DFT-r2SCAN run on Cr2AlSi3 [P4mm, tetragonal] finished: energy above hull = 43 meV/atom, cohesive energy = 4.31 eV/atom, states at Fermi level = 0.28 per eV per atom, unenhanced Sommerfeld coefficient = 3.90 mJ/(mol K²), density = 4.92 g/cm³
DFT-r2SCAN run on HfZrB4 [P6/mmm, hexagonal] finished: energy above hull = 0.0 meV/atom, cohesive energy = 7.20 eV/atom, states at Fermi level = 0.09 per eV per atom, unenhanced Sommerfeld coefficient = 1.26 mJ/(mol K²), density = 8.59 g/cm³, formation energy with spin-orbit coupling = -1.068 eV/atom
DFT-r2SCAN run on Yb8Cl17 [C2/c] finished: energy above hull = 0.0 meV/atom, cohesive energy = 4.18 eV/atom, states at Fermi level = 0.92 per eV per atom, unenhanced Sommerfeld coefficient = 54.2 mJ/(mol K²), density = 5.39 g/cm³, formation energy with spin-orbit coupling = -2.630 eV/atom
DFT-r2SCAN run on UNi2Si2 [I4/mmm] finished: energy above hull = 0.0 meV/atom, cohesive energy = 5.52 eV/atom, states at Fermi level = 0.56 per eV per atom, unenhanced Sommerfeld coefficient = 6.60 mJ/(mol K²), density = 9.15 g/cm³, formation energy with spin-orbit coupling = -0.708 eV/atom; vs measured: Sommerfeld coefficient 22 mJ/(mol K²) (ThCr2Si2 type)
r2SCAN+rVV10 run on TeO3 [C2/m] finished: vibrational entropy (100 K) = 18.0 J/(mol K), vibrational entropy (200 K) = 43.2 J/(mol K), vibrational entropy (298 K) = 67.6 J/(mol K), vibrational entropy (600 K) = 124.0 J/(mol K), vibrational entropy (1000 K) = 171.6 J/(mol K); vs measured: TeO3 (R-3c): standard entropy 63.48 J/(mol K) (298 K)
DFT-r2SCAN run on CrFeP2 [Pmn21] finished: energy above hull = 55 meV/atom, cohesive energy = 4.19 eV/atom, states at Fermi level = 0.33 per eV per atom, unenhanced Sommerfeld coefficient = 3.12 mJ/(mol K²), density = 5.71 g/cm³
r2SCAN, harmonic, at constant volume run on Ba3Al3N5 [P-1] finished: harmonic heat capacity at 298 K by r2SCAN = 210 J/(mol K)
DFT-r2SCAN run on Mg3Ga9Al2 [Immm, orthorhombic] finished: energy above hull = 76 meV/atom, cohesive energy = 2.73 eV/atom, states at Fermi level = 0.30 per eV per atom, unenhanced Sommerfeld coefficient = 10.1 mJ/(mol K²), density = 4.92 g/cm³
DFT-r2SCAN run on amorphous Fe75W7P18 (remark: a learned potential made the glass) finished: vibrational entropy at 300 K = 3.48 k_B per atom, zero-point energy = 38.9 meV/atom
DFT-r2SCAN run on Y2Rh3AuGe4 [P-4m2] finished: energy above hull = 82 meV/atom, cohesive energy = 5.13 eV/atom, states at Fermi level = 0.52 per eV per atom, unenhanced Sommerfeld coefficient = 12.3 mJ/(mol K²), density = 8.96 g/cm³, formation energy with spin-orbit coupling = -0.788 eV/atom
DFT-r2SCAN run on Li3AsO4 [Pmn2_1, orthorhombic] finished: vibrational entropy (50 K) = 4.8 J/(mol K), vibrational entropy (100 K) = 21.6 J/(mol K), vibrational entropy (200 K) = 69.6 J/(mol K), vibrational entropy (298 K) = 117.6 J/(mol K), vibrational entropy (600 K) = 231.2 J/(mol K), vibrational entropy (1000 K) = 326.4 J/(mol K)
DFT-PBEsol run on BaSb [P-6m2] finished: entropy at 298.15 K = 99.26 J/(mol K)
DFT-PBEsol run on cotunnite-type CaH2 finished: lowest optical phonon at the zone centre (negative if imaginary) = 126.9 cm⁻¹, mean linear thermal expansion coefficient at 300 K = 14.09 10⁻⁶/K, mean Grüneisen parameter at 300 K = 1.140, heat capacity at constant pressure at 300 K = 38.70 J/(mol K), entropy at 298.15 K = 35.13 J/(mol K); vs measured: heat capacity 41 J/(mol K) (single crystal, 298 K), standard entropy 42 J/(mol K) (orthorhombic, 298 K)
DFT-r2SCAN run on SrY3Ag4 [P4/mmm, tetragonal] finished: energy above hull = 49 meV/atom, cohesive energy = 3.47 eV/atom, states at Fermi level = 0.66 per eV per atom, unenhanced Sommerfeld coefficient = 12.40 mJ/(mol K²), density = 6.54 g/cm³
DFT-r2SCAN run on Y12ScC7 [R-3] finished: energy above hull = 69 meV/atom, cohesive energy = 5.71 eV/atom, states at Fermi level = 0.43 per eV per atom, unenhanced Sommerfeld coefficient = 20.2 mJ/(mol K²), density = 4.58 g/cm³
DFT-r2SCAN run on Tl2Mg(SeO4)2·6H2O [P21/c] finished: isochoric heat capacity (50 K) = 127 J/(mol K), isochoric heat capacity (100 K) = 220 J/(mol K), isochoric heat capacity (200 K) = 350 J/(mol K), isochoric heat capacity (298 K) = 440 J/(mol K), isochoric heat capacity (600 K) = 577 J/(mol K), isochoric heat capacity (1000 K) = 648 J/(mol K)